Simulation summary

crystal	symmetry	method	unit cell volume (Z = 4) [Å³]
Ba2UZnO6	Fm-3m	PBEsol+U	585.4